DFT results

With GGA-PBE, we obtain for WAu in Pm-3m a unit cell volume (Z = 1) of 33.74 Å³.
Calculations on Ti5Co6Zn in Immm with PET-OMat-S (machine-learned potential) yield a unit-cell volume of 310.7 Å³, a number of formula units Z of 2 and a volume per atom of 12.94 Å³.
With MACE-MPA-0 (machine-learned potential), we obtain for BaCu2TiS4 in I222 a volume of the unit cell of 376.2 Å³ and a number of atoms in the cell of 16.
With DFT-LDA, we obtain for Ir8PdPt in P4/m a unit cell volume of 139.5 Å³ and a number of formula units Z of 1.